Calculated properties

CaMg6In2 (P4/mmm) | r2SCAN | bare plasma frequency ωpl: 5.35 eV | rms band velocity at the Fermi level: 8.18 ×10⁵ m/s | resistivity–mean free path product (ρλ): 15.2 ×10⁻¹⁶ Ω m² | lowest plasma frequency ωp: 4.28 eV | maximum plasma frequency: 5.81 eV | ρ0λ along the best axis: 13.0 ×10⁻¹⁶ Ω m²
monoclinic ZrS3 (P21/m), electron transport | r2SCAN + spin-orbit coupling | maximum PF/τ at 600 K with a Seebeck coefficient of at least 100 μV/K in magnitude: 16 ×10¹⁰ W/(m K² s)
orthorhombic Zn11Mn3 (Immm), (001) biaxial strain, ε = -3% | r2SCAN | density of states within about 0.4 eV of the Fermi energy: 0.353 states/eV per atom | spin polarization near the Fermi level: -37.82 % | maximum local spin moment: 3.808 Bohr magnetons
ZrO2 glass, point defect Fe_{i}, site-averaged | HSE06 (remark: this method failed its lab check; a learned potential made the glass) | donor level (0/+) above Ev: 4.51 eV | donor level (0/+) below Ec: 0.70 eV